Calculated properties

According to B3LYP, D022 Al3Ta has a cell volume V (8 atoms) of 128.0 Å³.
At the EAM (force field) level, Co6CuAg [Pmm2] shows a unit cell volume of 96.58 Å³, a number of formula units Z of 1 and a volume per atom of 12.07 Å³.
At the HSE06 level, Ga2AsBi [I-42d, no. 122] shows a unit-cell volume of 433.2 Å³, a number of atoms in the cell of 16 and a volume per atom of 27.08 Å³.
At the r²SCAN level, the Zr-Ru-Pd compound Zr6Ru5Pd [Immm, no. 71] shows a cell volume of 420.2 Å³ and a number of formula units Z of 2.
At the LDA level, the Ba-Ni-Pt compound Ba2Ni2Pt [P-3m1, no. 164] shows a unit cell volume of 138.9 Å³ and a number of atoms in the cell of 5.
At the AM05 level, the Au-Sn-In compound AuSn2In [I4/mmm, no. 139] shows a unit cell volume (8 atoms) of 185.6 Å³ and a volume per atom of 23.20 Å³.
According to r²SCAN, FeCr2Se4 (iron chromium selenide) [Fd-3m, no. 227] has a unit cell volume (56 atoms) of 1165 Å³.
According to r2SCAN+U, Ni5MnO6 (nickel manganese oxide) [P-3m1, no. 164] has a unit cell volume (12 atoms) of 113.0 Å³.
At the GGA-PBEsol level, the Mg-Rh-Au compound Mg2RhAu4 [I4/mmm, no. 139] shows a unit cell volume of 247.9 Å³ and a number of atoms in the cell of 14.
At the GGA-PBEsol level, the Ru-Ni compound Ru3Ni [Immm, no. 71] shows a cell volume V (Z = 2) of 102.5 Å³.
At the revPBE level, ordered Al0.25Ga0.75P [P-43m, no. 215] shows a volume of the unit cell (8 atoms) of 172.5 Å³.
At the r²SCAN level, the Sm-Mg-Ni-Cd compound Sm4Mg13Ni4Cd3 [Cmmm, no. 65] shows a cell volume V of 1023 Å³ and a number of atoms in the cell of 48.
At the GGA-PBEsol level, the Ba-Rh-Ga compound BaRhGa3 [I4mm, no. 107] shows a unit-cell volume (Z = 2) of 209.4 Å³.
At the r2SCAN+rVV10 level, FrPt2S3 [R-3m] shows a cell volume V (hexagonal axes, Z = 6) of 931.0 Å³ and a volume per atom of 25.86 Å³.
According to GGA-PBE, CoMn [Pm-3m] has a unit cell volume (Z = 1) of 23.22 Å³.
At the GGA-PBEsol level, TiO2 (titanium oxide) [P4_2/nmc, no. 137] shows a cell volume of 58.05 Å³, a number of atoms in the cell of 6 and a volume per atom of 9.675 Å³.
At the MACE-MPA-0 (machine-learned potential) level, Ru3NiSi8 (ruthenium nickel silicide) [Pmmm, no. 47] (remark: doubtful: it relaxed to a cell whose proportions differ from the given one's by over 8%) shows a unit-cell volume of 174.5 Å³, a number of atoms in the cell of 12 and a volume per atom of 14.54 Å³.
According to GGA-PBEsol, alpha-cristobalite SiO2 [P41212] has a volume of the unit cell (12 atoms) of 175.6 Å³.
At the AM05 level, ordered Hf0.25Ti0.75 [Pmmm, no. 47] shows a cell volume of 71.67 Å³ and a number of atoms in the cell of 4.
According to r2SCAN+rVV10, Li2TaBiO6 (lithium tantalum bismuth oxide) [R3, no. 146] has a cell volume (hexagonal axes) of 325.9 Å³ and a number of atoms in the cell of 30.
At the r2SCAN+rVV10 level, Cu2Se3 [P21/m] shows a cell volume V (Z = 2) of 218.3 Å³.
According to r²SCAN, SrB2SiO6 [R-3] has a cell volume (hexagonal axes) of 305.4 Å³, a number of formula units Z of 3 and a volume per atom of 10.18 Å³.
According to GGA-PBEsol, RuSi2 (ruthenium silicide) [I4/mcm, no. 140] has a cell volume (12 atoms) of 166.3 Å³ and a volume per atom of 13.86 Å³.
According to GGA-PBEsol, ordered Mg0.5Cd0.5S [P-4m2, no. 115] has a cell volume V (8 atoms) of 189.1 Å³ and a volume per atom of 23.63 Å³.
At the GGA-PBEsol level, SnSr3Ge5P6 [Cm, no. 8] shows a cell volume (30 atoms) of 664.6 Å³.
According to GGA-PBEsol, Ca2Cd2ZnTe5 (calcium cadmium zinc telluride) [R3m, no. 160] has a cell volume V (hexagonal axes) of 1081 Å³ and a number of atoms in the cell of 30.
At the GGA-PBEsol level, BeZnO2 [I-42d] shows a volume of the conventional unit cell of 143.6 Å³ and a number of atoms in the cell of 16.
According to PET-MAD-S 1.6 (machine-learned potential), Hf2IrSi2 (hafnium iridium silicide) [Immm, no. 71] has a unit cell volume (10 atoms) of 161.8 Å³.
According to r²SCAN, VSiB [Pmmm, no. 47] has a unit-cell volume (12 atoms) of 119.9 Å³.
According to r2SCAN+U, K4Cu2O3 (potassium copper oxide) [C2/c, no. 15] has a cell volume V of 733.0 Å³ and a number of formula units Z of 4.
According to GGA-PBEsol, BiGa2SbS8 [Cmmm, no. 65] has a unit cell volume (Z = 2) of 528.5 Å³.
According to GGA-PBEsol, the Ru-Ga compound Ru5Ga3 [Cmmm, no. 65] has a unit cell volume (Z = 2) of 217.3 Å³.